Calculated properties

formula & space group & case & theory & result \\
\hline
monoclinic Zr4N3 & C2/m & - & r²SCAN & r2SCAN pairing gap variation over the Fermi surface, with spin-orbit correction if any 47 %; London magnetic penetration depth of the defect-free crystal (r2SCAN plus any SOC correction) 60 nm; intrinsic coherence length ξ_0 (r²SCAN, SOC-corrected where applicable) 372 nm; λ_ep⟨(ħω)²⟩ in r²SCAN, including any correction for spin–orbit coupling 617 meV²; ω_log 27.8 meV \\
rhombohedral SrAlInSnO6 & R3 & (11-20)-plane biaxial strain: +2%, cell clamped out of plane & HSE06+BSE & n(589 nm) with excitonic effects 1.959 \\
orthorhombic CoZnGa4 & Ibam & - & r²SCAN & ρλ along the worst axis 32.2 ×10⁻¹⁶ Ω m² \\
cubic CsKLiAlH6 & F-43m & - & SevenNet-0+D3(BJ) (machine-learned potential) & θ_D^el 331.4 K \\